Calculated properties

phonons alone in PBEsol, at 300 K, with spin-orbit coupling predicts that Te4TlY5 (I4/m) has an electron-phonon resistivity at 300 K (SOC included) of 42.91 uOhm cm and an electron mean free path at 300 K including spin-orbit coupling of 6.3 nm.